{"compound": "ordered Ru2Si0.5Ge0.5", "space_group": "Pmn21", "method": "HSE06", "density of states within about 0.4 eV of the Fermi energy [states/eV per atom]": 0.522}
{"compound": "ordered Mg3Si0.5Ge1.5", "space_group": "Imma", "method": "PBEsol", "density of states within about 0.4 eV of the Fermi energy [states/eV per atom]": 0.309, "energy difference ΔE with respect to the Amm2 ordered configuration [meV/atom]": 0.539}
{"compound": "CoSe3V", "space_group": "P21/m", "method": "PBEsol", "density of states within about 0.4 eV of the Fermi energy [states/eV per atom]": 0.602}
{"compound": "BaCaCu8P4", "space_group": "C2/m", "system": "+1.5% biaxial strain in the (100) plane", "method": "rMS-RPBEl", "density of states within about 0.4 eV of the Fermi energy [states/eV per atom]": 0.340}
{"compound": "Cu3SbS4", "space_group": "P-43m", "system": "P-42m order", "method": "r2SCAN", "remark": "doubtful: a label or description may not fit the structure that was computed", "density of states within about 0.4 eV of the Fermi energy [states/eV per atom]": 0.296, "energy difference ΔE with respect to the P-43m ordered configuration [meV/atom]": -0.003}
{"compound": "B3Ga4Sb7", "space_group": "R3m", "method": "LDA", "density of states within about 0.4 eV of the Fermi energy [states/eV per atom]": 0.072}
{"compound": "PtCu5", "space_group": "P2/m", "method": "r2SCAN+rVV10", "density of states within about 0.4 eV of the Fermi energy [states/eV per atom]": 0.304}
{"compound": "Mg2O8Ta3", "space_group": "C2/m", "method": "WC", "remark": "doubtful: a missing or small moment may come from starting with too little spin, or none", "density of states within about 0.4 eV of the Fermi energy [states/eV per atom]": 0.258}
{"compound": "NiRhZn2", "space_group": "I4/mmm", "method": "HSE06", "density of states within about 0.4 eV of the Fermi energy [states/eV per atom]": 0.280}
{"compound": "Ga3Rh4Sc", "space_group": "R-3m", "system": "neutral gallium vacancy (V_Ga) (14-fold site), 32-atom cell", "method": "r2SCAN+SOC", "density of states within about 0.4 eV of the Fermi energy [states/eV per atom]": 0.226}
{"compound": "V3Cr5", "space_group": "Im-3m", "system": "neutral V vacancy, 32-atom cell", "method": "HLE17", "density of states within about 0.4 eV of the Fermi energy [states/eV per atom]": 1.004}
{"compound": "KO2V", "space_group": "C2/m", "method": "vdW-DF2", "density of states within about 0.4 eV of the Fermi energy [states/eV per atom]": 0.611, "maximum site-projected spin moment [μ_B]": 1.608}
{"compound": "HfPt2S8Sn", "space_group": "P2/m", "system": "+2% biaxial strain in the (001) plane, other dimensions held", "method": "rVV10", "density of states within about 0.4 eV of the Fermi energy [states/eV per atom]": 0.214, "ΔE vs. the undeformed cell [meV/atom]": 9.747, "mean biaxial stress (tension positive) [GPa]": 3.562}
{"compound": "Hf2N6Nb3Ta", "space_group": "P3m1", "method": "r2SCAN", "density of states within about 0.4 eV of the Fermi energy [states/eV per atom]": 0.250}
{"compound": "TiRh3", "space_group": "Pm-3m", "system": "Pd substituting for Rh, 1 in 24", "method": "HSE12s", "density of states within about 0.4 eV of the Fermi energy [states/eV per atom]": 0.552}
{"compound": "In2B4PSb5", "space_group": "P3m1", "system": "+1.5% biaxial strain in the (0001) plane", "method": "r2SCAN", "density of states within about 0.4 eV of the Fermi energy [states/eV per atom]": 0.314}